Simulation summary

* CoCaSi (P4/nmm): r²SCAN+rVV10 width of hyperbolic range 0.00 eV, mean interband ε2 from 800 to 2500 nm 19